Calculated properties

Si on Hf's site next to Ti on Hf's site in HfSiO4 (I41/amd) was studied in hybrid DFT (HSE06), where its net magnetic moment of the defect with charge +1 equals 1 μB, its net magnetic moment of the defect with charge 0 equals 0 μB, its net magnetic moment of the defect with charge -1 equals 1 μB and its net magnetic moment of the defect with charge -3 equals 1 μB.
N on O's site next to Si on Ge's site in alpha-quartz GeO2 (P3121) was studied in hybrid DFT (HSE06), where its net magnetic moment of the defect with charge +1 equals 2 μB, its net magnetic moment of the defect with charge 0 equals 1 μB and its net magnetic moment of the defect with charge -1 equals 0 μB.
The Be(Ga)-As(N) complex in wurtzite GaN (P63mc, #186) was studied in hybrid DFT (HSE06) (remark: As_N–Be_Ga can rearrange into a lower defect), where its net magnetic moment of the defect with charge +2 equals 1 μB, its net magnetic moment of the defect with charge +1 equals 0 μB, its net magnetic moment of the defect with charge 0 equals 1 μB and its net magnetic moment of the defect with charge -1 equals 0 μB.
Within hybrid DFT (HSE06), the N(i)-O(C) complex in 4H-SiC (remark: O_C–N_i(0) can rearrange into a lower defect; O_C–N_i can rearrange into a lower defect) is found to have a net magnetic moment of the defect with charge 0 of 1 μB.
The point defect H(i) in beta-Si3N4 (P63/m, #176) was studied in hybrid DFT (HSE06), where its net magnetic moment of the defect with charge +1 equals 0 μB and its net magnetic moment of the defect with charge -1 equals 0 μB.
Within hybrid DFT (HSE06), the N(O)-Li(Ga) complex in monoclinic Ga2O3 (remark: Li_Ga–N_O(+5) has rearranged away from the named sites; the host may rearrange around Li_Ga–N_O(+5); Li_Ga–N_O(+5) may not be converged) is found to have a net magnetic moment of the defect with charge +5 of 0 μB.
Si on Al's site next to interstitial O in alpha-Al2O3 (R-3c) was studied in hybrid DFT (HSE06), where its net magnetic moment of the defect with charge +2 equals 1 μB, its net magnetic moment of the defect with charge +1 equals 0 μB, its net magnetic moment of the defect with charge -1 equals 0 μB and its net magnetic moment of the defect with charge -3 equals 0 μB.
Within hybrid DFT (HSE06), the point defect Mg(Hf) in HfO2 (Pca21, #29) (remark: the host may rearrange around Mg_Hf(0)) is found to have a net magnetic moment of the defect with charge 0 of 0 μB.
Within hybrid DFT (HSE06), Hf on In's site next to Zn on Ga's site in InGaZnO4 (P2/m) (an ordered alloy) is found to have a net magnetic moment of the defect with charge +1 of 1 μB and a net magnetic moment of the defect with charge 0 of 0 μB.
The V(Y)-Ca(Y) complex in cubic Y2O3 (Ia-3, #206) was studied in hybrid DFT (HSE06) (remark: the host may rearrange around Ca_Y–v_Y(0); another spin is within 0.1 eV), where its net magnetic moment of the defect with charge 0 equals 0 μB.
Within hybrid DFT (HSE06), the N(O)-Ge(La) complex in hexagonal La2O3 (remark: some electrons of Ge_La–N_O(-4) may be the host's own) is found to have a net magnetic moment of the defect with charge -4 of 0 μB.
The N(P)-Mg(In) complex in zinc-blende InP (F-43m, #216) was studied in hybrid DFT (HSE06), where its net magnetic moment of the defect with charge -1 equals 0 μB.
Within hybrid DFT (HSE06), the H(i)-S(P) complex in 3C-GaP is found to have a net magnetic moment of the defect with charge +2 of 0 μB and a net magnetic moment of the defect with charge 0 of 0 μB.
Within hybrid DFT (HSE06), Cl on O's site next to Ta on Zr's site in monoclinic ZrO2 (P21/c) is found to have a net magnetic moment of the defect with charge +4 of 0 μB, a net magnetic moment of the defect with charge +2 of 0 μB, a net magnetic moment of the defect with charge +1 of 1 μB, a net magnetic moment of the defect with charge 0 of 2 μB and a net magnetic moment of the defect with charge -2 of 0 μB.